compound  space group  case  functional  result
La(SeO3)2  C2/c  -  r2SCAN  La-5d N(EF) per eV per La atom 0.013; La-4f N(EF) per eV per La atom 0.007; Se-4p N(EF) per eV per Se atom 0.10; O-2p N(EF) per eV per O atom 0.16
C20H30Se  C2  -  HSE06  theoretical min. direct gap 4.80 eV; theoretical band-gap energy (incl. SOC) 4.77 eV
AlGaP (Al fraction 0.108)  F-43m  random substitutional alloy  r2SCAN  average volume per atom 20 Å3/atom
CH3KO4S  P21/c  -  r2SCAN+rVV10  single-crystal elastic constant C46 0.8 GPa